First-principles data

- dilithium hexafluorozirconate (#14): DFT (r2SCAN) E above hull 0.0 meV atom⁻¹, cohesion energy 5.26 eV per atom, ρ 3.83 g/cm³
- Na2BiPuO6 (R3): DFT (r2SCAN) E above hull 49 meV atom⁻¹, cohesion energy 4.48 eV per atom, ρ 6.92 g/cm³, formation enthalpy with spin-orbit coupling -2.019 eV per atom
- NH4AlBr4 (I41/a): r²SCAN+rVV10 E above hull 0.0 meV atom⁻¹, cohesion energy 3.27 eV per atom, ρ 2.98 g/cm³
- CaHfIrO6 (#163): DFT (r2SCAN) E above hull 69 meV atom⁻¹, cohesion energy 5.92 eV per atom, ρ 7.01 g/cm³, formation enthalpy with spin-orbit coupling -2.305 eV per atom
- RbC2O2 (#12): DFT (r2SCAN) E above hull 247 meV atom⁻¹, cohesion energy 5.44 eV per atom, ρ 2.87 g/cm³
- thulium oxide iodide (#129): r²SCAN+rVV10 (remark: 4f levels left out) E above hull 0.0 meV atom⁻¹, ρ 7.63 g/cm³, formation enthalpy with spin-orbit coupling -3.077 eV per atom
- La9In5S21 (#146): DFT (r2SCAN) E above hull 4 meV atom⁻¹, cohesion energy 5.03 eV per atom, ρ 4.78 g/cm³
- La3TaO7 (#2): DFT (r2SCAN) E above hull 9 meV atom⁻¹, cohesion energy 7.24 eV per atom, ρ 7.02 g/cm³, formation enthalpy with spin-orbit coupling -3.637 eV per atom
- RbK2US4 (#10): r²SCAN+rVV10 E above hull 52 meV atom⁻¹, cohesion energy 4.20 eV per atom, ρ 3.77 g/cm³, formation enthalpy with spin-orbit coupling -1.583 eV per atom
- K3AlSe3 (#14): r²SCAN+rVV10 E above hull 0.0 meV atom⁻¹, cohesion energy 3.48 eV per atom, ρ 2.99 g/cm³
- Sr2ZnTeO6 (#12): DFT (r2SCAN) E above hull 6 meV atom⁻¹, cohesion energy 4.67 eV per atom, ρ 6.13 g/cm³, formation enthalpy with spin-orbit coupling -2.224 eV per atom
- KPaSb2 (R-3m): r²SCAN+rVV10 E above hull 15 meV atom⁻¹, cohesion energy 3.94 eV per atom, ρ 6.01 g/cm³, formation enthalpy with spin-orbit coupling -0.629 eV per atom
- CsKTl2Te2 (#164): r²SCAN+rVV10 E above hull 22 meV atom⁻¹, cohesion energy 2.70 eV per atom, ρ 6.07 g/cm³, formation enthalpy with spin-orbit coupling -0.769 eV per atom
- spinel calcium chromite: r²SCAN+U E above hull 67 meV atom⁻¹, ρ 4.21 g/cm³; vs observed: CaCr2O4 (phase not stated): density = 4.8 g/cm³ (pycnometry)
- TlTaSe3 (#62): r²SCAN+rVV10 E above hull 0.0 meV atom⁻¹, cohesion energy 4.52 eV per atom, ρ 8.05 g/cm³, formation enthalpy with spin-orbit coupling -0.734 eV per atom
- PbRu2O6 (#162): DFT (r2SCAN) E above hull 0.0 meV atom⁻¹, cohesion energy 4.78 eV per atom, ρ 6.90 g/cm³, formation enthalpy with spin-orbit coupling -1.135 eV per atom
- EuNi2V2O8 (#148): r²SCAN+U E above hull 56 meV atom⁻¹, ρ 5.44 g/cm³
- Na3Bi3PaSe8 (#166): r²SCAN+rVV10 E above hull 20 meV atom⁻¹, cohesion energy 3.63 eV per atom, ρ 6.13 g/cm³, formation enthalpy with spin-orbit coupling -0.934 eV per atom
- K2NpCl7 (C2/c): r²SCAN+U E above hull 119 meV atom⁻¹, ρ 2.94 g/cm³
- AuF2 (I4/mcm): DFT (r2SCAN) E above hull 82 meV atom⁻¹, cohesion energy 2.68 eV per atom, ρ 8.65 g/cm³, formation enthalpy with spin-orbit coupling -0.956 eV per atom
- Ca3MnFe2O8 (P21): r²SCAN+U E above hull 0.0 meV atom⁻¹, ρ 4.22 g/cm³
- PdCm4O7 (#2): DFT (r2SCAN) E above hull 3 meV atom⁻¹, cohesion energy 6.29 eV per atom, ρ 11.37 g/cm³, total magnetic moment 0.00 μB per formula unit, formation enthalpy with spin-orbit coupling -3.011 eV per atom
- CsSrIrH6 (P312): DFT (r2SCAN) E above hull 94 meV atom⁻¹, cohesion energy 3.12 eV per atom, ρ 4.20 g/cm³, formation enthalpy with spin-orbit coupling -0.496 eV per atom
- BaSrMn2O5 (P4/mmm): r²SCAN+U E above hull 29 meV atom⁻¹, ρ 5.82 g/cm³
- Ba2PuO2(PO4)2 (#12): r²SCAN+U E above hull 0.0 meV atom⁻¹, ρ 5.26 g/cm³
- CsK2Ag3Bi2 (#166): r²SCAN+rVV10 E above hull 0.0 meV atom⁻¹, cohesion energy 2.49 eV per atom, ρ 6.03 g/cm³, formation enthalpy with spin-orbit coupling -0.325 eV per atom
- AgBiSeS (P63mc): r²SCAN+rVV10 E above hull 24 meV atom⁻¹, cohesion energy 3.18 eV per atom, ρ 6.89 g/cm³, formation enthalpy with spin-orbit coupling -0.231 eV per atom
- CeEuCu4Si4 (#123): DFT (r2SCAN) E above hull 5 meV atom⁻¹, cohesion energy 4.59 eV per atom, ρ 6.67 g/cm³
- KHgUCl6 (#163): r²SCAN+rVV10 E above hull 122 meV atom⁻¹, cohesion energy 3.53 eV per atom, ρ 3.69 g/cm³, formation enthalpy with spin-orbit coupling -1.802 eV per atom
- LaYb4O(BO3)3 (#8): DFT (r2SCAN) E above hull 54 meV atom⁻¹, cohesion energy 6.41 eV per atom, ρ 7.24 g/cm³, formation enthalpy with spin-orbit coupling -3.119 eV per atom
- LaTiOsO6 (#149): DFT (r2SCAN) E above hull 14 meV atom⁻¹, cohesion energy 6.40 eV per atom, ρ 6.52 g/cm³, formation enthalpy with spin-orbit coupling -2.644 eV per atom
- Tl2MnNp2Se6 (C2/m): r²SCAN+rVV10 E above hull 52 meV atom⁻¹, cohesion energy 4.26 eV per atom, ρ 7.16 g/cm³, formation enthalpy with spin-orbit coupling -1.117 eV per atom